ordered GeHf0.5Zr0.5O3 (I4mm), 6 GPa; r2SCAN; theoretical minimum direct band gap 2.457 eV
zinc-blende GaP (F-43m), at 4 GPa; MS2; effective mass of electrons 0.32 m0; vs observed: GaP (F-43m): electron mass 0.25 m_e (n-type, cyclotron mass, B along [100], pulsed-field cyclotron resonance)
Zr5Sb4 (zirconium antimonide) (P6_3/mcm), compare: mixture; RPBE; volume V from the Hammer–Hansen–Nørskov functional (RPBE) 22.81 Å³ per atom; E_form (GGA-RPBE) -0.653 eV per atom
ordered Sc0.5In0.5N (R3m), (0001) biaxial strain, ε = -0.8%; PBEsol; modulus of rigidity (Hill average) 44.98 GPa; Young's modulus (Voigt–Reuss–Hill average) 122.5 GPa; C11 236.1 GPa; C12 120.2 GPa; C13 95.09 GPa